{"compound": "NaFe₂O₅ (sodium iron oxide)", "space_group": "Cmcm, no. 63", "method": "HSE", "calculated band gap [eV]": 1.25}
{"compound": "Rb₂TlI₃ (rubidium thallium iodide)", "space_group": "Immm, no. 71", "system": "+1.5% (001) biaxial strain, out-of-plane dimension fixed", "method": "HISS+SOC", "calculated band gap [eV]": 3.80}
{"compound": "3R-NbS2", "space_group": "R3m", "method": "HSE", "calculated band gap [eV]": 0.53, "expt.": "NbS2 (2H, P63/mmc): band gap = 0 eV (a metal, no gap)"}
{"compound": "AgAu₅Sn₂ intermetallic", "space_group": "I4/mmm, no. 139", "method": "LDA", "calculated band gap [eV]": 0.00}